Simulation summary

According to PBEsol+DMFT, a (001)-oriented film of AlPd2 (thickness ≈ 15 Å) has a γ of 3.609 mJ/(mol K²).
At the PBEsol+DMFT level, the Ti2Hf2N3 (001) surface (No. 12) (5.1 Å thick layer) shows a γ of 18.676 mJ/(mol K²).
At the PBEsol+DMFT level, Pd3Co2 (Cmmm) shows a γ of 173.40 mJ/(mol K²).
At the PBEsol+DMFT level, CuIr8 (No. 139) shows a γ of 21.663 mJ/(mol K²).
At the PBEsol+DMFT level, the CoZrHfAs (100) surface (No. 11) (9.9 Å thick layer) shows a γ of 9.528 mJ/(mol K²).
According to PBEsol+DMFT, MoSi2-type Ti2Zn (I4/mmm) has a γ of 8.709 mJ/(mol K²).
At the PBEsol+DMFT level, ordered TiS1.5Se0.5 (No. 156) shows a γ of 1.017 mJ/(mol K²).
At the PBEsol+DMFT level, Nb2MoS2Se4 (P3m1) (+2.4% uniaxial strain along [11-20]) shows a γ of 15.912 mJ/(mol K²).
At the PBEsol+DMFT level, the pyrite-type RhO2 (110) surface (3.4 Å thick layer) shows a γ of 4.086 mJ/(mol K²).
At the PBEsol+DMFT level, the CoMn (100) surface (No. 51) (11.6 Å thick layer) shows a γ of 11.774 mJ/(mol K²).
According to PBEsol+DMFT, Ga2Ru2Sc (No. 127) has a γ of 4.845 mJ/(mol K²).
At the PBEsol+DMFT level, Ni3CoY2Si4 (No. 115) shows a γ of 21.24 mJ/(mol K²).
At the PBEsol+DMFT level, the PtTiSi2 (010) surface (No. 31) (11.1 Å thick layer) shows a γ of 9.756 mJ/(mol K²).
At the PBEsol+DMFT level, CoCr3 (No. 223) (uniaxial [001] strain of +1.6%, laterally clamped) shows a γ of 27.540 mJ/(mol K²).
At the PBEsol+DMFT level, ordered CoSi0.5Ge0.5 (No. 4) shows a γ of 1.268 mJ/(mol K²).
According to PBEsol+DMFT, HgNi4Hf (No. 216) has a γ of 13.458 mJ/(mol K²).
At the PBEsol+DMFT level, NiPt4Co3 (No. 139) shows a γ of 170.16 mJ/(mol K²).
At the PBEsol+DMFT level, PdTa (No. 129) (+1.5% isotropic strain within the (001) plane) shows a γ of 2.318 mJ/(mol K²).
According to PBEsol+DMFT, Ni7Cr (No. 123) has a γ of 42.824 mJ/(mol K²).
According to PBEsol+DMFT, Sc2TiO (P63/mmc) (+1% biaxial strain in the (0001) plane) has a γ of 9.432 mJ/(mol K²).
According to PBEsol+DMFT, NbHfS4 (No. 164) has a γ of 7.446 mJ/(mol K²).
According to PBEsol+DMFT, Sn2Au3Co3 (No. 6) has a γ of 41.048 mJ/(mol K²).
According to PBEsol+DMFT, NbZr2Zn3 (P4/mmm) has a γ of 9.930 mJ/(mol K²).
According to PBEsol+DMFT, B19 AuTi martensite (+1% isotropic strain within the (001) plane) has a γ of 16.208 mJ/(mol K²).
At the PBEsol+DMFT level, Co3V2 (No. 139) (at a pressure of 8 GPa) shows a γ of 33.270 mJ/(mol K²).
At the PBEsol+DMFT level, CoGdC2 (No. 9) (remark: doubtful: the k-mesh, or the interpolation on it, may be too coarse) shows a γ of 3.084 mJ/(mol K²).
At the PBEsol+DMFT level, WNb2Se6 (No. 12) shows a γ of 6.957 mJ/(mol K²).
At the PBEsol+DMFT level, NiSi2 (P4/mmm) shows a γ of 2.583 mJ/(mol K²).
At the PBEsol+DMFT level, Ni2CaBaSi2 (No. 99) shows a γ of 10.902 mJ/(mol K²).
According to PBEsol+DMFT, FeCr3 (No. 63) (-0.8% isotropic strain within the (001) plane) has a γ of 45.80 mJ/(mol K²).
At the PBEsol+DMFT level, Co6MgAs4 (No. 187) shows a γ of 26.62 mJ/(mol K²).
According to PBEsol+DMFT, AuCo3Ca2 (No. 166) (-1% isotropic strain within the (10-10) plane) has a γ of 132.12 mJ/(mol K²).